Computed values

MnInZrS3 (#63)
functional: r²SCAN
energy above hull: 88 meV/atom
cohesive energy: 4.55 eV/atom
states at Fermi level: 0.27 per eV per atom
unenhanced Sommerfeld coefficient: 3.78 mJ/(mol K²)
density: 4.58 g/cm³

HfMoAg (#129)
functional: r²SCAN
energy above hull: 35 meV/atom
cohesive energy: 5.04 eV/atom
states at Fermi level: 0.44 per eV per atom
unenhanced Sommerfeld coefficient: 3.09 mJ/(mol K²)
density: 11.87 g/cm³
formation energy with spin-orbit coupling: -0.088 eV/atom

Ba5Bi2AsO (Cmc21)
functional: r²SCAN+rVV10
energy above hull: 93 meV/atom
cohesive energy: 4.00 eV/atom
states at Fermi level: 0.25 per eV per atom
unenhanced Sommerfeld coefficient: 5.22 mJ/(mol K²)
density: 5.59 g/cm³
formation energy with spin-orbit coupling: -1.558 eV/atom

FeSn3 (#142)
functional: r²SCAN
energy above hull: 159 meV/atom
cohesive energy: 3.45 eV/atom
states at Fermi level: 0.41 per eV per atom
unenhanced Sommerfeld coefficient: 3.84 mJ/(mol K²)
density: 7.49 g/cm³
formation energy with spin-orbit coupling: 0.162 eV/atom

MgCu4Sn-type YMgNi4
functional: r²SCAN
energy above hull: 0.0 meV/atom
cohesive energy: 4.41 eV/atom
states at Fermi level: 0.60 per eV per atom
unenhanced Sommerfeld coefficient: 8.52 mJ/(mol K²)
density: 6.90 g/cm³

La4ZrP5 (I4)
functional: r²SCAN+rVV10
energy above hull: 61 meV/atom
cohesive energy: 5.77 eV/atom
states at Fermi level: 0.23 per eV per atom
unenhanced Sommerfeld coefficient: 5.4 mJ/(mol K²)
density: 5.23 g/cm³

CaNiGe2 (#71)
functional: r²SCAN
energy above hull: 41 meV/atom
cohesive energy: 4.15 eV/atom
states at Fermi level: 0.34 per eV per atom
unenhanced Sommerfeld coefficient: 3.16 mJ/(mol K²)
density: 5.66 g/cm³

In4Sn3Bi2 (C2/m)
functional: r²SCAN+rVV10
energy above hull: 81 meV/atom
cohesive energy: 2.83 eV/atom
states at Fermi level: 0.48 per eV per atom
unenhanced Sommerfeld coefficient: 10.17 mJ/(mol K²)
density: 7.97 g/cm³
formation energy with spin-orbit coupling: 0.062 eV/atom

Y2VIr3 (R-3m)
functional: r²SCAN
energy above hull: 0.0 meV/atom
cohesive energy: 6.59 eV/atom
states at Fermi level: 0.56 per eV per atom
unenhanced Sommerfeld coefficient: 7.92 mJ/(mol K²)
density: 12.57 g/cm³
formation energy with spin-orbit coupling: -0.879 eV/atom

CeMn2Al10 (#63)
functional: r²SCAN
energy above hull: 0.0 meV/atom
cohesive energy: 3.86 eV/atom
states at Fermi level: 0.52 per eV per atom
unenhanced Sommerfeld coefficient: 15.9 mJ/(mol K²)
density: 4.08 g/cm³

Y8IrZn2 (#12)
functional: r²SCAN
energy above hull: 49 meV/atom
cohesive energy: 4.23 eV/atom
states at Fermi level: 0.54 per eV per atom
unenhanced Sommerfeld coefficient: 14.0 mJ/(mol K²)
density: 5.85 g/cm³
formation energy with spin-orbit coupling: -0.316 eV/atom

Ca2Ir2InAl3 (#8)
functional: r²SCAN
energy above hull: 101 meV/atom
cohesive energy: 4.65 eV/atom
states at Fermi level: 0.47 per eV per atom
unenhanced Sommerfeld coefficient: 8.80 mJ/(mol K²)
density: 6.66 g/cm³
formation energy with spin-orbit coupling: -0.694 eV/atom

Li2Rh2P (#127)
functional: r²SCAN
energy above hull: 0.0 meV/atom
cohesive energy: 4.13 eV/atom
states at Fermi level: 0.27 per eV per atom
unenhanced Sommerfeld coefficient: 3.15 mJ/(mol K²)
density: 5.69 g/cm³

Ca2Mn2N3 (#12)
functional: r²SCAN
energy above hull: 10 meV/atom
cohesive energy: 4.47 eV/atom
states at Fermi level: 0.13 per eV per atom
unenhanced Sommerfeld coefficient: 2.17 mJ/(mol K²)
density: 4.14 g/cm³

SrAu2ZnGa2 (P-3m1)
functional: r²SCAN
energy above hull: 62 meV/atom
cohesive energy: 3.13 eV/atom
states at Fermi level: 0.31 per eV per atom
unenhanced Sommerfeld coefficient: 4.38 mJ/(mol K²)
density: 9.17 g/cm³
formation energy with spin-orbit coupling: -0.508 eV/atom

Fe2ZnC (#166)
functional: r²SCAN
energy above hull: 184 meV/atom
cohesive energy: 4.43 eV/atom
states at Fermi level: 0.71 per eV per atom
unenhanced Sommerfeld coefficient: 6.72 mJ/(mol K²)
density: 7.44 g/cm³

Pu2Ti2O5Te2 (#139)
functional: r²SCAN+rVV10
energy above hull: 34 meV/atom
cohesive energy: 6.12 eV/atom
states at Fermi level: 0.09 per eV per atom
unenhanced Sommerfeld coefficient: 2.4 mJ/(mol K²)
density: 7.78 g/cm³
formation energy with spin-orbit coupling: -2.791 eV/atom

La4RhPd2 (#8)
functional: r²SCAN
energy above hull: 51 meV/atom
cohesive energy: 4.89 eV/atom
states at Fermi level: 0.74 per eV per atom
unenhanced Sommerfeld coefficient: 12.18 mJ/(mol K²)
density: 7.37 g/cm³

Ni2AuAl (Pmmn)
functional: r²SCAN
energy above hull: 72 meV/atom
cohesive energy: 4.39 eV/atom
states at Fermi level: 0.41 per eV per atom
unenhanced Sommerfeld coefficient: 3.92 mJ/(mol K²)
density: 11.07 g/cm³
formation energy with spin-orbit coupling: -0.333 eV/atom

TiFeCuSn (#216)
functional: r²SCAN
energy above hull: 63 meV/atom
cohesive energy: 4.25 eV/atom
states at Fermi level: 0.39 per eV per atom
unenhanced Sommerfeld coefficient: 3.64 mJ/(mol K²)
density: 8.03 g/cm³
formation energy with spin-orbit coupling: -0.120 eV/atom

Tm3Fe2Ge3 (#63)
functional: r²SCAN
energy above hull: 50 meV/atom
states at Fermi level: 0.46 per eV per atom
unenhanced Sommerfeld coefficient: 8.64 mJ/(mol K²)
density: 9.22 g/cm³
net moment without 4f moments: 0.37 μB per formula unit

La8Ir3PdAu4 (#166)
functional: r²SCAN
energy above hull: 39 meV/atom
cohesive energy: 5.26 eV/atom
states at Fermi level: 0.55 per eV per atom
unenhanced Sommerfeld coefficient: 20.6 mJ/(mol K²)
density: 9.52 g/cm³
formation energy with spin-orbit coupling: -0.829 eV/atom

FeNi5Sb (#123)
functional: r²SCAN
energy above hull: 91 meV/atom
cohesive energy: 4.41 eV/atom
states at Fermi level: 0.61 per eV per atom
unenhanced Sommerfeld coefficient: 10.08 mJ/(mol K²)
density: 8.68 g/cm³
formation energy with spin-orbit coupling: -0.055 eV/atom

U2O2Se (#164)
functional: r²SCAN
energy above hull: 0.0 meV/atom
cohesive energy: 6.71 eV/atom
states at Fermi level: 0.04 per eV per atom
unenhanced Sommerfeld coefficient: 0.45 mJ/(mol K²)
density: 10.35 g/cm³
formation energy with spin-orbit coupling: -2.863 eV/atom